DFT results

Calculations on AgIn5Te8 (space group P-42m) with r2SCAN's bands fitted to HSE06's (with spin-orbit coupling) yield a band gap of the bands used, in HSE06 with spin-orbit coupling of 0.90 eV.
Calculations on Mg$_{2}$HgSe$_{3}$ (space group Cc) with r2SCAN's bands fitted to HSE06's (with spin-orbit coupling) yield a band gap of the bands used, in HSE06 with spin-orbit coupling of 2.09 eV.